First-principles data

When GePtSiZr (No. 31) is calculated with PBEsol, the cell volume V (8 atoms) is 132.6 Å³. When GaV5 (No. 65) is calculated with r2SCAN, the conventional cell volume is 160.8 Å³ and the number of atoms in the cell is 12. When B4C4CaPb (No. 97) is calculated with PBE, the volume of the unit cell (Z = 2) is 234.2 Å³. We ran PET-OMat-S (machine-learned potential) on Ni3Cu2Al (P-3m1) and found that its volume of the unit cell is 137.2 Å³ and its number of formula units Z is 2. We ran PBE on Nb2O8TaV (No. 10) and found that its unit-cell volume is 139.2 Å³, its number of formula units Z is 1 and its volume per atom is 11.60 Å³. We ran optB86b-vdW on Hf3Se2 (No. 139) and found that its unit cell volume (10 atoms) is 209.3 Å³ and its volume per atom is 20.93 Å³. When FeMoB2 (Amm2) is calculated with r2SCAN, the conventional cell volume (8 atoms) is 75.18 Å³. When LaCoGe (I41md) is calculated with r2SCAN+rVV10, the volume of the conventional unit cell is 247.6 Å³ and the number of atoms in the cell is 12. We ran PBE+D3(BJ) on vacancy-ordered double perovskite cesium tellurium bromide and found that its unit cell volume is 1318 Å³ and its number of atoms in the cell is 36. When S2SeTi (No. 11) is calculated with rev-vdW-DF2, the unit cell volume is 153.5 Å³, the number of formula units Z is 2 and the volume per atom is 19.19 Å³. When Zn2Sn2S3Se (Cm) is calculated with PBEsol, the unit cell volume (16 atoms) is 394.5 Å³ and the volume per atom is 24.65 Å³. We ran r2SCAN on GaNd2Te (No. 166) and found that its unit cell volume (hexagonal axes) is 366.2 Å³ and its number of formula units Z is 3. When B2 ScPt (Pm-3m) is calculated with r2SCAN, the cell volume V is 35.42 Å³, the number of formula units Z is 1 and the volume per atom is 17.71 Å³. We ran OFR2 on Ca2H6Mg (No. 164) and found that its unit cell volume is 90.45 Å³, its number of formula units Z is 1 and its volume per atom is 10.05 Å³. When O6Sr2TiW (No. 12) is calculated with HSE06, the cell volume V is 243.5 Å³ and the number of formula units Z is 2. When Co2FeNPt (No. 123) is calculated with r2SCAN, the conventional cell volume is 55.24 Å³ and the number of formula units Z is 1. We ran HISS on β′-MoO3 (P21/c) (remark: doubtful) and found that its volume of the conventional unit cell is 440.6 Å³ and its number of atoms in the cell is 32. We ran PBEsol on GeN8Si4Zr (No. 6) and found that its unit cell volume (14 atoms) is 165.6 Å³. We ran PBEsol on BiCuPSr2 (No. 11) and found that its volume of the unit cell is 287.3 Å³ and its number of formula units Z is 2. When LiBe2AlSe4 (I-4) is calculated with r2SCAN, the volume of the unit cell (Z = 2) is 315.2 Å³. When Be2Sc (No. 227) is calculated with r2SCAN, the conventional cell volume is 309.1 Å³, the number of formula units Z is 8 and the volume per atom is 12.88 Å³. When Al2CaPbSi (No. 156) is calculated with PBE, the conventional cell volume (Z = 1) is 122.3 Å³. When H2LiNaS2 (No. 5) is calculated with PBEsol, the conventional cell volume is 215.5 Å³ and the number of formula units Z is 2. We ran r2SCAN+rVV10 on Ba2AsP5 (P1) and found that its volume of the unit cell is 198.2 Å³ and its number of atoms in the cell is 8. When rhombohedral indium monoselenide is calculated with rev-vdW-DF2, the volume of the conventional unit cell (hexagonal axes) is 358.0 Å³ and the number of atoms in the cell is 12. When MgZrPd2 (Fm-3m) is calculated with r2SCAN, the unit-cell volume is 277.0 Å³, the number of atoms in the cell is 16 and the volume per atom is 17.31 Å³. When Ca4InO5 (I4/m) is calculated with r2SCAN, the volume of the conventional unit cell (20 atoms) is 280.6 Å³. We ran PBEsol on GeSi3TiZr (No. 21) and found that its volume of the unit cell is 370.9 Å³ and its number of formula units Z is 4. When CdSiCS (P3m1) is calculated with SevenNet-0 (machine-learned potential), the volume of the unit cell is 64.02 Å³ and the number of atoms in the cell is 4. We ran PET-OMAD-S (machine-learned potential) on CN2Ti3 (No. 164) and found that its volume of the unit cell is 56.81 Å³, its number of formula units Z is 1 and its volume per atom is 9.468 Å³. When strontium aluminate (No. 40) is calculated with PBEsol, the volume of the unit cell is 387.5 Å³ and the number of formula units Z is 4. We ran PET-OMat-S (machine-learned potential) on GeMo2SiSb2 (P-4m2) and found that its unit cell volume is 108.2 Å³ and its number of formula units Z is 1.